Calculated properties

RbTiIBr4 (C2/m)
functional: r2SCAN+rVV10
cell volume V: 1086 Å³
number of formula units Z: 4

Sn<sub>5</sub>GeC<sub>6</sub> (P31m)
functional: PBEsol
cell volume V: 182.0 Å³
number of formula units Z: 1
volume per atom: 15.17 Å³

Rb<sub>2</sub>PoI<sub>6</sub> (I4/m)
functional: PBEsol
cell volume V (Z = 2): 775.2 Å³

B<sub>3</sub>InP<sub>2</sub>As<sub>2</sub> (P1)
functional: PBEsol
cell volume V (8 atoms): 123.0 Å³